First-principles data

Formula  Symmetry  Functional  Volume of the conventional unit cell [Å³]  Number of atoms in the cell
Ti3ZnIn2  P4/mmm  GGA-PBEsol  103.4  6